First-principles data

According to DFT (r2SCAN), tetragonal Hf₃Zr₂Si₄ (P4₁2₁2, tetragonal) has a net magnetic moment of 0.00 μB per formula unit. At the r2SCAN0 level, rhombohedral Ba₂Mg(BO₃)₂ (R3̄m, rhombohedral) shows a net magnetic moment of 0.00 μB per formula unit. According to DFT (r2SCAN), AuAl (P212121) has a net magnetic moment of 0.00 μB per formula unit. According to r2SCAN+U, tetragonal CrVWO₆ (P4̄2₁m, tetragonal) has a net magnetic moment of 1.00 μB per formula unit. At the DFT (r2SCAN) level, tetragonal TaGaAl₂ (I4/mmm, tetragonal) shows a net magnetic moment of 0.00 μB per formula unit. According to r2SCAN+rVV10, orthorhombic EuAl₂Se₄ (Cccm, orthorhombic) has a net magnetic moment of 7.0 μB per formula unit. At the DFT (r2SCAN) level, monoclinic MnCo₂Pd₃Ni₉ (Cm, monoclinic) (remark: another spin order may be lower) shows a net magnetic moment of 14.31 μB per formula unit. At the HSE03 level, CoPdNi4B2 (Pm) (remark: another spin order may be lower) shows a net magnetic moment of 2.71 μB per formula unit. At the HISS level, rhombohedral Ti₃Cr₂Si₂C₇ (R3m, rhombohedral) (remark: another spin order may be lower) shows a net magnetic moment of 4.00 μB per formula unit. According to r2SCAN+rVV10, cubic KCaSb (F4̄3m, cubic) has a net magnetic moment of 0.00 μB per formula unit. At the rev-vdW-DF2 level, ZrBi (Cmcm) shows a net magnetic moment of 0.00 μB per formula unit. According to DFT (r2SCAN), tetragonal Mg₂Ru₅GeSi₂ (P4/mbm, tetragonal) has a net magnetic moment of 0.00 μB per formula unit. At the r2SCAN+rVV10 level, orthorhombic Zr₂Zn₃Al (Pmm2, orthorhombic) shows a net magnetic moment of 0.00 μB per formula unit. At the DFT (r2SCAN) level, orthorhombic Y₅Sc (Amm2, orthorhombic) shows a net magnetic moment of 4.06 μB per formula unit. At the DFT (r2SCAN) level, tetragonal ScNbO₄ (P4/nbm, tetragonal) shows a net magnetic moment of 0.00 μB per formula unit. According to DFT (r2SCAN), hexagonal Sr₃CoN₃ (P6₃/m, hexagonal) has a net magnetic moment of 0.00 μB per formula unit. At the BEEF-vdW level, monoclinic Ba₆CoNi₂Ge₃ (Cm, monoclinic) (remark: another spin order may be lower) shows a net magnetic moment of 0.87 μB per formula unit. According to DFT (r2SCAN), rhombohedral BaSiF₆ (R3̄m, rhombohedral) has a net magnetic moment of 0.00 μB per formula unit. According to MS1, tetragonal Ru₄Co₅ (I4/mmm, tetragonal) (remark: another spin order may be lower) has a net magnetic moment of 9.76 μB per formula unit. According to DFT (r2SCAN), L21 Ru₂MnGe has a net magnetic moment of 0.00 μB per formula unit. According to DFT (r2SCAN), tetragonal NpPt₂In₇ (I4/mmm, tetragonal) has a net magnetic moment of 0.00 μB per formula unit. At the DFT (PBEsol) level, hexagonal CoNiAg₂ (P6̄m2, hexagonal) (remark: doubtful: two programs disagree under PBEsol; another spin order may be lower) shows a net magnetic moment of 2.00 μB per formula unit. According to DFT (r2SCAN), monoclinic SrCa₄O₅ (C2/m, monoclinic) has a net magnetic moment of 0.00 μB per formula unit. According to DFT (r2SCAN), cubic Co₂PdGe (Fm3̄m, cubic) (remark: another spin order may be lower) has a net magnetic moment of 3.13 μB per formula unit. At the r2SCAN+rVV10 level, Ba3BiAs (Pnma) shows a net magnetic moment of 0.00 μB per formula unit. According to DFT (PBEsol), NaBa4TlN2 (Cm) has a net magnetic moment of 0.00 μB per formula unit. According to r2SCAN+rVV10, trigonal KSrPt₂P₂ (P3̄m1, trigonal) has a net magnetic moment of 0.00 μB per formula unit. According to r2SCAN+U, Li3Co2FeO6 (C2/m) (remark: the magnetic order is undecided) has a net magnetic moment of 1.00 μB per formula unit. At the DFT (PBEsol) level, orthorhombic IrPd₅Ni₆ (Pmm2, orthorhombic) (remark: another spin order may be lower) shows a net magnetic moment of 5.96 μB per formula unit. At the DFT (PBEsol) level, cubic CrCd₃Te₄ (P4̄3m, cubic) (remark: another spin order may be lower) shows a net magnetic moment of 4.0 μB per formula unit. According to hybrid DFT (HSE06), CeGaO3 (R-3c) (remark: other calculations of this phase find no net moment) has a net magnetic moment of 1.0 μB per formula unit. At the r2SCAN+rVV10 level, orthorhombic Ta₈WOsSb₂ (Pmm2, orthorhombic) shows a net magnetic moment of 0.00 μB per formula unit.